compound & symmetry & system & method & remark & result & lab value \\
\hline
Ag$_3$BiO$_3$ & I4$_1$ & Co substituting for Bi, Wyck. 8b, frac. coords. 0.1 0.78 0.63 & r2SCAN with HSE06 band edges & further charges may be stable & trap level E$_t$ − E$_v$ (1+/0) 0.34 eV; trap depth E$_c$ − E$_t$ (1+/0) 2.27 eV; trap level E$_t$ − E$_v$ (0/1-) 1.38 eV; trap depth E$_c$ − E$_t$ (0/1-) 1.23 eV; trap level E$_t$ − E$_v$ (1-/3-) 2.48 eV; trap depth E$_c$ − E$_t$ (1-/3-) 0.14 eV & - \\
CaLaAgF$_6$ & P3 & - & r²SCAN & - & energy above the convex hull 15 meV per atom; atomization energy per atom 5.23 eV atom⁻¹; ρ 5.38 g/cm³ & - \\
Ti$_6$Fe$_6$H & P4/mmm & - & r²SCAN & - & calculated bandgap 0.00 eV & - \\
Ca$_2$PaScP$_4$ & P2/m & - & r²SCAN & - & electron DOS effective mass 0.55 m_e; effective DOS N$_c$ (T = 300 K) 1e+19 per cm³; energy separation between the two lowest conduction bands 0.63 eV; m$_h$* 0.70 m_e; effective hole mass for density of states calculations 1.6 m_e; valence band effective density of states N$_v$ at 300 K 5.2e+19 per cm³ & - \\
GaAl7O12 & R-3 & O vacancy, site 18f at 0.0 0.16 0.25, in the growth that favours it most & r2SCAN with HSE06 band edges & further charges may be stable & formation energy in the +2 charge state with the Fermi level at the valence band maximum -3.73 eV; formation energy in the +1 charge state with the Fermi level at the valence band maximum -0.29 eV; formation energy in the 0 charge state with the Fermi level at the valence band maximum 3.71 eV; formation energy in the -1 charge state with the Fermi level at the valence band maximum 10.90 eV; formation energy in the -2 charge state with the Fermi level at the valence band maximum 18.18 eV & - \\
Ba$_6$Te$_5$ & C2/m & neutral vacancy on the Te sublattice, Wyckoff position 4h (0, 0.17, 0.5), in the Te-rich limit & r2SCAN+rVV10 & - & formation energy before relaxation 4.51 eV; total magnetic moment change ΔM -1.5 Bohr magnetons & - \\
Y$_4$GeBi$_2$ & I-42d & - & r2SCAN+rVV10 & - & plasma energy 1.61 eV; root mean square (RMS) electron velocity on the Fermi surface 2.89 ×10⁵ m/s; figure of merit ρ$_{0λ}$ 58.1 ×10⁻¹⁶ Ω m²; lowest free-carrier plasma energy 1.56 eV; ħω_p (max) 1.63 eV; ρ × λ (best axis) 54.7 ×10⁻¹⁶ Ω m² & - \\
Ti$_6$In$_2$O & C2/m & - & r²SCAN & - & elastic tensor component C$_{11}$ 182 GPa; elastic tensor component C$_{12}$ 81.1 GPa; elastic tensor component C$_{13}$ 70.1 GPa; elastic tensor component C$_{22}$ 212 GPa; elastic tensor component C$_{23}$ 63.0 GPa; elastic tensor component C$_{33}$ 241 GPa & - \\
PbAlAtO$_6$ & P312 & - & r²SCAN & - & energy above the convex hull 132 meV per atom; ρ 7.05 g/cm³; ΔH$_f$ (incl. SOC) -1.145 eV atom⁻¹ & - \\
ZrPt$_6$Sn & P4/mmm & - & r²SCAN & metallic, and in good metals electrons carry most of the heat & Pugh's ratio B/G 2.83; longitudinal sound velocity v$_L$ 4.35 km s⁻¹; transverse elastic wave velocity v$_t$ 2.13 km s⁻¹; average speed of sound 2.39 km s⁻¹; Debye temperature T$_D$ 281 K; minimum phonon thermal conductivity 0.75 W/m-K & - \\
Ir$_{12}$Co$_2$Ni & I4/m & (001) plane strained biaxially by -0.8% & r²SCAN & doubtful & energy difference ΔE with respect to the unstrained lattice 3.192 meV per atom; avg. in-plane stress (+ = tension) -4.584 GPa & - \\
SmPdTl & P-62m & - & r²SCAN & - & Bader partial charge averaged over Sm sites 1.53 e; Bader partial charge averaged over Pd sites -1.05 e; Bader partial charge averaged over Tl sites -0.48 e & - \\
Sr$_3$SbBO$_3$ & P6$_3$/mmc & - & perturbation theory (r2SCAN) & - & electronic contribution to the dielectric constant as entered in AMSET 4.7 & - \\
MgPt$_2$Zn$_2$Ga$_2$ & R-3m & - & r²SCAN & - & Pt 5d PDOS per atom integrated over occupied states 9.2; Pt 5d-band center vs. E$_F$ (occupied states) -3.97 eV; Zn 3d PDOS per atom integrated over occupied states 10; Zn 3d-band center vs. E$_F$ (occupied states) -7.59 eV; Ga 4s PDOS per atom integrated over occupied states 1.4; Ga 4s-band center vs. E$_F$ (occupied states) -7.13 eV & - \\
crystalline Cu$_3$Al/amorphous ZrO$_2$ & - & - & r²SCAN & a learned potential made the glass; this method failed its lab check & EWF 3.843 eV & - \\
As2O3 & R3c & - & r²SCAN & - & formation energy from the elements -1.17 eV atom⁻¹ & As2O3 (claudetite, P21/c): formation enthalpy = -156.2 kcal/mol (single crystal, 298 K) \\
ZnSiO$_3$ & Ibam & Be substituting for Si, 1 out of 8 & r2SCAN+D3(BJ)-ATM & - & net magnetic moment of the simulation cell (spin only) 2 Bohr magnetons; max. atomic spin moment m$_s$ 0.447 Bohr magnetons & - \\
melt-quenched amorphous Ge$_{0.23}$As$_{0.42}$Te$_{0.35}$ & - & - & r2SCAN+rVV10 & a learned potential made the glass & mass density 5.16 g/cm³ & - \\
TaSn$_2$S$_2$Se$_4$ & C2/m & shear strain of +1.5% between the [010] and [100] directions & HSE06+D3(BJ) & - & calculated bandgap 0.00 eV & - \\
UTa$_2$OS$_6$Cl$_6$ & P-1 & - & HSE & - & calculated minimum vertical gap between the valence and conduction bands 2.89 eV & - \\
V$_3$Sb(111)/cubic HfO$_2$(111) & - & - & r2SCAN+rVV10 & - & shortest nearest-neighbour distance across the interface 1.97 angstrom; interface dipole barrier 0.12 eV & - \\
MoFe6Al5 & Immm & - & r²SCAN & - & elastic tensor component C$_{11}$ 272 GPa; elastic tensor component C$_{12}$ 82.6 GPa; elastic tensor component C$_{13}$ 6.7 GPa; elastic tensor component C$_{22}$ 236 GPa; elastic tensor component C$_{23}$ 88.1 GPa; elastic tensor component C$_{33}$ 248 GPa & - \\
MgCr4S8 & R3m & - & r²SCAN & - & modulus of elasticity in shear 34.1 GPa; Young's modulus E 86.1 GPa; Poisson's ratio σ 0.26; ρ 3.41 g/cm³; bulk modulus (K) 60.5 GPa; elastic anisotropy index Aᵁ 0.14 & - \\
VPdAu & I4mm & - & r²SCAN & - & T$_{MFA}$ 808 K; asymptotic Curie temperature -1110 K; total magnon bandwidth W$_{mag}$ 256 meV; fastest spin-wave speed 89 km s⁻¹ & - \\